Calculated properties

Q: What does r2SCAN give for BiLuS3 [Pnma, no. 62]?
A: The theoretical density is 6.89 g/cm³, the energy relative to competing phases is 83 meV/atom and the cohesive energy (E_coh) is 4.39 eV atom⁻¹.

Task: estimate the r2SCAN result for Ag5Zn2F12 [C2/m].
Answer: theoretical density 5.62 g/cm³